Computed values

crystal	symmetry	method	remark	result
orthorhombic Ga3AlPSb3	No. 25	GGA-PBEsol	-	volume of the conventional unit cell 210.7 Å³; number of formula units Z 1; volume per atom 26.33 Å³
Zr2NiZn6	P-3m1	r²SCAN	-	volume of the conventional unit cell 138.7 Å³; number of formula units Z 1; volume per atom 15.41 Å³
triclinic In3Ga3P2Sb3As	No. 1	r²SCAN	-	volume of the conventional unit cell 331.8 Å³; number of formula units Z 1
Ti6Fe3CoZn2	I4mm	PET-OMat-S (machine-learned potential)	-	volume of the conventional unit cell 331.8 Å³; number of formula units Z 2; volume per atom 13.83 Å³
Mg2La3AlO8	Amm2	r²SCAN	-	volume of the conventional unit cell (Z = 2) 361.9 Å³
C3GeSi10	R3m	SevenNet-l3i5 (machine-learned potential)	-	volume of the conventional unit cell (hexagonal axes) 673.1 Å³; number of atoms in the cell 42
tetragonal Y3Si2	No. 127	r2SCAN+SOC	-	volume of the conventional unit cell (Z = 2) 238.6 Å³; volume per atom 23.86 Å³
monoclinic SrTa2O6	No. 12	MS-B86bl	-	volume of the conventional unit cell 273.6 Å³; number of formula units Z 2
hexagonal Ti3B2Si	No. 194	CHGNet 0.3.0 (machine-learned potential)	-	volume of the conventional unit cell 156.9 Å³; number of formula units Z 2; volume per atom 13.08 Å³
PbSnSTe	R3m	PET-OMAD-S (machine-learned potential)	-	volume of the conventional unit cell (hexagonal axes, 12 atoms) 339.6 Å³
cubic SnBr4	No. 215	rev-vdW-DF2	-	volume of the conventional unit cell (Z = 1) 182.3 Å³
Rb3CuO2	P21/c	GGA-PBEsol	-	volume of the conventional unit cell 556.5 Å³; number of formula units Z 4; volume per atom 23.19 Å³
Mg2LaPt9	R-3m	PET-OMat-S (machine-learned potential)	-	volume of the conventional unit cell (hexagonal axes) 656.4 Å³; number of formula units Z 3
InAl4As4Sb	I-4m2	GFN1-xTB (tight binding)	-	volume of the conventional unit cell 463.8 Å³; number of atoms in the cell 20; volume per atom 23.19 Å³
tetragonal Sc5MgPt4	No. 123	r²SCAN	-	volume of the conventional unit cell 185.7 Å³; number of atoms in the cell 10
orthorhombic SnNb2O7	No. 62	r2SCAN+rVV10	-	volume of the conventional unit cell (40 atoms) 483.2 Å³
triclinic C13H11Cl2CuN3OS	No. 2	r2SCAN+rVV10	-	volume of the conventional unit cell 708.5 Å³; number of atoms in the cell 64; volume per atom 11.07 Å³
tetragonal BaRuGa3	No. 107	LAK	-	volume of the conventional unit cell 263.5 Å³; number of formula units Z 2
monoclinic Ag2GaBSe2S2	No. 5	HSE	-	volume of the conventional unit cell (Z = 2) 326.6 Å³
Mn5ZnGa4	P4/mmm	r²SCAN	-	volume of the conventional unit cell 140.8 Å³; number of atoms in the cell 10
tetragonal Er2CH2	No. 119	GGA-PBEsol	-	volume of the conventional unit cell (10 atoms) 203.3 Å³
hexagonal Ni7Si	No. 187	HISS	doubtful: the cell isn't fully relaxed	volume of the conventional unit cell (Z = 1) 91.73 Å³
monoclinic In3Ga3Sb2As4	No. 8	r²SCAN	-	volume of the conventional unit cell 660.4 Å³; number of atoms in the cell 24
rhombohedral PdAg6	No. 166	r²SCAN	-	volume of the conventional unit cell (hexagonal axes) 357.6 Å³; number of atoms in the cell 21; volume per atom 17.03 Å³
rhombohedral Bi3SbSe3Te3	No. 160	PET-OMat-S+D3(BJ) (machine-learned potential)	-	volume of the conventional unit cell (hexagonal axes) 916.0 Å³; number of atoms in the cell 30
trigonal CaSc2Te3	No. 164	r2SCAN+rVV10	-	volume of the conventional unit cell 163.4 Å³; number of atoms in the cell 6
MoN	P63mc	TPSS	-	volume of the conventional unit cell (4 atoms) 47.14 Å³; volume per atom 11.78 Å³
orthorhombic OsSbP	No. 31	SevenNet-l3i5 (machine-learned potential)	-	volume of the conventional unit cell 109.3 Å³; number of formula units Z 2; volume per atom 18.22 Å³
orthorhombic ThFe2Si	No. 63	r2SCAN+rVV10	-	volume of the conventional unit cell (16 atoms) 275.4 Å³; volume per atom 17.21 Å³
Hf2Pt3Cu	P4mm	r²SCAN	-	volume of the conventional unit cell 99.96 Å³; number of atoms in the cell 6
dhcp Al	-	MEAM (force field)	-	volume of the conventional unit cell 66.40 Å³; number of atoms in the cell 4
monoclinic In4SSe	No. 12	r2SCAN+SOC	-	volume of the conventional unit cell 317.7 Å³; number of formula units Z 2